Q: What does r2SCAN with HSE06 band edges give for the Oᵢ defect in monoclinic NbGaO₄ (space group C2/m, No. 12)?
A: The N_unpaired (q = +2) is 0.00, the N_unpaired (q = +1) is 1, the N_unpaired (q = 0) is 0.00 and the N_unpaired (q = -2) is 0.00.

Q: What does r2SCAN+rVV10 with HSE06 band edges give for the As_Ge defect in tetragonal GeS₂ (space group P4₂/nmc, No. 137)?
A: The N_unpaired (q = +1) is 0.00, the N_unpaired (q = 0) is 1 and the N_unpaired (q = -1) is 0.00.

Task: estimate the r2SCAN with HSE06 band edges result for the Ni_Cu defect in monoclinic Cu₂SiS₃ (Wyckoff position 4a (0, 0.25, 0.5)).
Answer: N_unpaired (q = +1) 2, N_unpaired (q = 0) 1 and N_unpaired (q = -1) 0.00

Task: estimate the r2SCAN+rVV10 with HSE06 band edges result for the Znᵢ defect in cubic Zn₃CdTe₄ (space group P4̄3m, No. 215).
Answer: N_unpaired (q = +2) 0.00, N_unpaired (q = +1) 1 and N_unpaired (q = 0) 0.00

Task: estimate the r2SCAN with HSE06 band edges result for the V_Al defect in triclinic Al₄Ba₃O₉ (space group P1̄, No. 2) (2i site at (0.41, 0.18, 0.81)) (remark: further charges may be stable).
Answer: N_unpaired (q = +2) 1, N_unpaired (q = +1) 2, N_unpaired (q = 0) 1, N_unpaired (q = -1) 0.00, N_unpaired (q = -2) 1 and N_unpaired (q = -3) 0.00

Q: What does r2SCAN with HSE06 band edges give for the V_Zn defect in orthorhombic SnZn₂O₄ (space group Cmmm, No. 65) (remark: further charges may be stable)?
A: The N_unpaired (q = +2) is 2, the N_unpaired (q = -1) is 1 and the N_unpaired (q = -2) is 0.00.

Q: What does r2SCAN with HSE06 band edges give for the V_Sc defect in monoclinic ScCoSm₂O₆ (space group P2₁/c, No. 14)?
A: The N_unpaired (q = -2) is 1 and the N_unpaired (q = -3) is 0.00.

Q: What does r2SCAN with HSE06 band edges give for the Mg_Cu defect in cubic NbTaCu₆Se₈ (space group F4̄3m, No. 216) (remark: further charges may be stable)?
A: The N_unpaired (q = +1) is 0.00 and the N_unpaired (q = 0) is 1.

Q: What does r2SCAN+rVV10 with HSE06 band edges give for the V_Te defect in monoclinic Al₂Ag₂Te₃Se (space group C2, No. 5) (Wyckoff position 2a (0, 0.71, 0))?
A: The N_unpaired (q = +2) is 0.00, the N_unpaired (q = 0) is 0.00, the N_unpaired (q = -1) is 1 and the N_unpaired (q = -2) is 0.00.

Q: What does r2SCAN with HSE06 band edges give for a vanadium self-interstitial in monoclinic WV₂O₈ (space group Cm, No. 8) (remark: further charges may be stable)?
A: The N_unpaired (q = +5) is 0.00 and the N_unpaired (q = +4) is 1.

Task: estimate the r2SCAN with HSE06 band edges result for the Al_Mg defect in orthorhombic MgSrF₄ (space group Cmc2₁, No. 36).
Answer: N_unpaired (q = +1) 0.00, N_unpaired (q = 0) 1 and N_unpaired (q = -1) 0.00

Task: estimate the r2SCAN with HSE06 band edges result for the Kᵢ defect in monoclinic KPO₃ (space group P2₁/c, No. 14) (remark: further charges may be stable).
Answer: N_unpaired (q = +1) 0.00 and N_unpaired (q = 0) 1

Q: What does r2SCAN with HSE06 band edges give for the F_O defect in R-Nb₂O₅ (4i site at (0.15, 0, 0.51)) (remark: further charges may be stable)?
A: The N_unpaired (q = +1) is 0.00 and the N_unpaired (q = 0) is 1.

Q: What does r2SCAN with HSE06 band edges give for Ga vacancy in LiGaSi2O6 (space group C2/c) (remark: The perfect crystal gains by a distortion that a defect or a carrier set off in another calculation, so it is probably unstable at 0 K, and these numbers are for the undistorted form)?
A: The N_unpaired (q = +1) is 0.00, the N_unpaired (q = -2) is 1 and the N_unpaired (q = -3) is 0.00.

Task: estimate the r2SCAN+rVV10 with HSE06 band edges result for Li on Hg's site in Mg2HgCdSe4 (space group I-42m) (remark: further charges may be stable).
Answer: N_unpaired (q = 0) 1 and N_unpaired (q = -1) 0.00

Task: estimate the r2SCAN+rVV10 with HSE06 band edges result for the W_S defect in 2H-WS₂.
Answer: N_unpaired (q = +1) 1 and N_unpaired (q = -1) 3